| crystal | symmetry | theory | result |
|---|---|---|---|
| Mg2PbS3 | P-3m1 | LDA | cell volume 117.3 Å³; number of formula units Z 1; volume per atom 19.56 Å³ |
| CaZn2As2 | P-3m1 | HSE06 | cell volume 105.7 Å³; number of atoms in the cell 5; volume per atom 21.14 Å³ |
| Ge4SeTeS2 | Pm | GGA-PBEsol | cell volume 178.4 Å³; number of atoms in the cell 8; volume per atom 22.30 Å³ |
| NaLi2AlF6 | P4_2/n | r²SCAN | cell volume (Z = 4) 388.4 Å³ |
| HgBa2CdO4 | P4/mmm | MACE-MPA-0 (machine-learned potential) | cell volume 170.8 Å³; number of atoms in the cell 8 |
| Co6GaAl5 | Cmmm | HSE06 | cell volume 267.5 Å³; number of atoms in the cell 24; volume per atom 11.15 Å³ |
| TaPd2Cu | I4/mmm | PET-OMat-S (machine-learned potential) | cell volume (Z = 2) 119.0 Å³ |
| HfCo5 | F-43m | r²SCAN | cell volume 299.5 Å³; number of formula units Z 4; volume per atom 12.48 Å³ |
| NaRb2TlCl6 | R-3 | GGA-PBEsol | cell volume (hexagonal axes, 30 atoms) 866.1 Å³ |
| half-Heusler HfIrAs | - | PET-OMat-S (machine-learned potential) | cell volume (Z = 4) 230.9 Å³ |
| Sn2Se3S | Fmm2 | r²SCAN | cell volume 602.5 Å³; number of formula units Z 4; volume per atom 25.10 Å³ |
| Li2TaNbO6 | R-3 | GGA-PBE | cell volume (hexagonal axes) 325.7 Å³; number of formula units Z 3 |
| Os2TaAl | Fm-3m | r²SCAN | cell volume 237.0 Å³; number of atoms in the cell 16; volume per atom 14.81 Å³ |
| NaAgCl2 | P4/mmm | PET-MAD-S 1.6 (machine-learned potential) | cell volume 87.25 Å³; number of formula units Z 1; volume per atom 21.81 Å³ |
| In2N | P6_3mc | PET-OMat-S (machine-learned potential) | cell volume (6 atoms) 108.9 Å³ |
| B4N2AsP | Pm | rSCAN | cell volume (Z = 1) 72.42 Å³; volume per atom 9.053 Å³ |
| V4ZnCuC2 | P-6m2 | PET-MAD-S 1.6 (machine-learned potential) | cell volume (Z = 1) 91.62 Å³ |
| MnZnCo4S8 | F-43m | GGA-PBE | cell volume 891.4 Å³; number of atoms in the cell 56; volume per atom 15.92 Å³ |
| TiTaNbMo6 | P312 | r²SCAN | cell volume (9 atoms) 145.5 Å³; volume per atom 16.16 Å³ |
| Ba2Au2Zn | C2/m | HSE06 | cell volume 623.7 Å³; number of formula units Z 4 |
| TbScP2 | R-3m | r²SCAN | cell volume (hexagonal axes, 12 atoms) 250.9 Å³ |
| WReTe4 | P-6m2 | rev-vdW-DF2 | cell volume 154.2 Å³; number of formula units Z 1 |
| KMgSb | P4/nmm | GGA-PBEsol | cell volume 187.8 Å³; number of formula units Z 2 |
| NiRu2Ga3 | P-3m1 | PET-OMAD-S (machine-learned potential) | cell volume 77.11 Å³; number of atoms in the cell 6 |
| Sn3Si3GeC3 | Cm | r²SCAN | cell volume (20 atoms) 339.6 Å³; volume per atom 16.98 Å³ |
| Cd2Zn3In2Ga3As5S5 | Pmm2 | r²SCAN | cell volume 467.4 Å³; number of formula units Z 1; volume per atom 23.37 Å³ |
| Ag2InSbO6 | P2/m | r2SCAN+rVV10 | cell volume (10 atoms) 128.9 Å³ |
| MgVWB6 | R3m | GGA-PBE | cell volume (hexagonal axes) 230.9 Å³; number of atoms in the cell 27 |
| CuBeAuSiTe4 | I-4 | HSE06+D3 | cell volume 398.4 Å³; number of atoms in the cell 16 |
| ScIr3B2 | P6/mmm | PET-OMat-S (machine-learned potential) | cell volume 78.45 Å³; number of formula units Z 1; volume per atom 13.07 Å³ |
| NbTeSe | P-3m1 | rVV10 | cell volume (Z = 4) 304.5 Å³ |
| VMoPd4 | P4/mmm | r²SCAN | cell volume (6 atoms) 87.80 Å³ |